DFT results

At the r2SCAN+rVV10 level, C5H5N5O (P21/c) shows a mean electron effective mass of 2.40 electron masses.
According to r2SCAN+rVV10, Cl8CsPuSr2 (Pmmm) has a mean electron effective mass of 46.00 electron masses.